At the r²SCAN level, MnFe2Ge2 (#51) shows an elongation of the Wulff shape of 1.02, an ECS flatness of 1.04, a ⟨γ⟩_Wulff of 1.49 J m-2, an E_f of a 5 nm nanoparticle of 0.114 eV/atom and a Wadell sphericity of the Wulff polyhedron of 0.96.

According to r²SCAN+rVV10, V8N (#136) has an elongation of the Wulff shape of 1.03, an ECS flatness of 1, an area fraction of the dominant facet family in the Wulff shape of 21 %, a ⟨γ⟩_Wulff of 3.18 J m-2, an E_f of a 5 nm nanoparticle of -0.098 eV/atom and a Wadell sphericity of the Wulff polyhedron of 0.96.

At the r²SCAN level, Zr3N (#167) shows an elongation of the Wulff shape of 1.1, an ECS flatness of 1, a ⟨γ⟩_Wulff of 1.922 J m-2, an E_f of a 5 nm nanoparticle of -0.750 eV/atom and a Wadell sphericity of the Wulff polyhedron of 0.96.

At the r²SCAN level, Dy3Y2S7 (C2/m) shows an elongation of the Wulff shape of 1.02, an ECS flatness of 1.073, an area fraction of the dominant facet family in the Wulff shape of 56 %, a ⟨γ⟩_Wulff of 0.70 J m-2, an E_f of a 5 nm nanoparticle of -2.262 eV/atom and a Wadell sphericity of the Wulff polyhedron of 0.86.